Simulation summary

At the r²SCAN level, Y2NiRh [P21/m] shows an energy above hull of 10 meV/atom, a cohesive energy of 5.20 eV/atom, a states at Fermi level of 0.59 per eV per atom, an unenhanced Sommerfeld coefficient of 5.60 mJ/(mol K²) and a density of 6.82 g/cm³. According to r²SCAN, SrYNi2Si4 [Amm2] has an energy above hull of 34 meV/atom, a cohesive energy of 4.93 eV/atom, a states at Fermi level of 0.35 per eV per atom, an unenhanced Sommerfeld coefficient of 6.56 mJ/(mol K²) and a density of 4.92 g/cm³. According to r²SCAN+rVV10, AlSiAsS [P3m1] has an isochoric heat capacity (50 K) of 18.0 J/(mol K), an isochoric heat capacity (100 K) of 41.6 J/(mol K), an isochoric heat capacity (200 K) of 72.0 J/(mol K), an isochoric heat capacity (298 K) of 84.8 J/(mol K), an isochoric heat capacity (600 K) of 95.6 J/(mol K) and an isochoric heat capacity (1000 K) of 98.4 J/(mol K). According to r²SCAN, YMo6Se4S4 [P1] has an energy above hull of 0.0 meV/atom, a cohesive energy of 4.95 eV/atom, a states at Fermi level of 0.50 per eV per atom, an unenhanced Sommerfeld coefficient of 17.8 mJ/(mol K²) and a density of 6.20 g/cm³. At the PBEsol+DMFT level, a (1 0 0)-oriented Pt2Ni surface [I4/mmm] (slab thickness = 5.4 Å) shows an electronic heat capacity coefficient γ of 29.703 mJ/(mol K²). At the r²SCAN level, Ba3Ir2O9 [R-3c] shows an isochoric heat capacity (50 K) of 74 J/(mol K), an isochoric heat capacity (100 K) of 146 J/(mol K), an isochoric heat capacity (200 K) of 234 J/(mol K), an isochoric heat capacity (298 K) of 280 J/(mol K), an isochoric heat capacity (600 K) of 328 J/(mol K) and an isochoric heat capacity (1000 K) of 342 J/(mol K). At the PBEsol+DMFT level, TiV2C2 [Immm] shows an electronic heat capacity coefficient γ of 5.005 mJ/(mol K²). At the PET-OMAD-S (machine-learned potential) level, ordered In0.5Ga0.5Se [Pmn21] shows a lowest optical phonon at the zone centre (negative if imaginary) of 39.30 cm⁻¹, a mean linear thermal expansion coefficient at 300 K of 5.193 10⁻⁶/K, a mean Grüneisen parameter at 300 K of 0.180, a heat capacity at constant pressure at 300 K of 47.90 J/(mol K) and an entropy at 298.15 K of 80.00 J/(mol K). At the r²SCAN level, DyNiAl2 [Cmcm] shows an energy above hull of 0.0 meV/atom, a states at Fermi level of 0.39 per eV per atom, an unenhanced Sommerfeld coefficient of 3.72 mJ/(mol K²) and a density of 6.50 g/cm³. According to r²SCAN+rVV10, Sn5Se7 [C2/m] has an isochoric heat capacity (50 K) of 143 J/(mol K), an isochoric heat capacity (100 K) of 236 J/(mol K), an isochoric heat capacity (200 K) of 281 J/(mol K), an isochoric heat capacity (298 K) of 290 J/(mol K), an isochoric heat capacity (600 K) of 298 J/(mol K) and an isochoric heat capacity (1000 K) of 299 J/(mol K). At the r²SCAN+rVV10 level, PtPS4 [P-1] shows an energy above hull of 126 meV/atom, a cohesive energy of 3.88 eV/atom, a states at Fermi level of 0.60 per eV per atom, an unenhanced Sommerfeld coefficient of 8.40 mJ/(mol K²), a density of 4.08 g/cm³ and a formation energy with spin-orbit coupling of -0.210 eV/atom. According to PBEsol+DMFT, Cd2Fe3Si [R-3m] has an electronic heat capacity coefficient γ of 166.38 mJ/(mol K²). At the r²SCAN level, Sc4MgSnC2 [P-6m2] shows an energy above hull of 98 meV/atom, a cohesive energy of 5.15 eV/atom, a states at Fermi level of 0.37 per eV per atom, an unenhanced Sommerfeld coefficient of 7.04 mJ/(mol K²), a density of 3.82 g/cm³ and a formation energy with spin-orbit coupling of -0.613 eV/atom. At the r²SCAN+rVV10 level, Co2MnTe3 [P21/m] shows an energy above hull of 115 meV/atom, a cohesive energy of 3.66 eV/atom, a states at Fermi level of 0.39 per eV per atom, an unenhanced Sommerfeld coefficient of 5.58 mJ/(mol K²), a density of 6.76 g/cm³ and a formation energy with spin-orbit coupling of -0.164 eV/atom. Experiment gives ZrPt3 (P63/mmc) a formation enthalpy of -552 kJ/mol, or -1.43 eV/atom (298 K). According to r²SCAN, hexagonal ZrPt3 has an energy above hull of 0.0 meV/atom, a cohesive energy of 6.80 eV/atom, a states at Fermi level of 0.11 per eV per atom, an unenhanced Sommerfeld coefficient of 1.04 mJ/(mol K²), a density of 17.25 g/cm³ and a formation energy with spin-orbit coupling of -1.084 eV/atom. At the r²SCAN+U level, Sr2CaCu3O6 [P4/mmm] shows an energy above hull of 90 meV/atom, a states at Fermi level of 0.25 per eV per atom, an unenhanced Sommerfeld coefficient of 7.0 mJ/(mol K²) and a density of 5.07 g/cm³.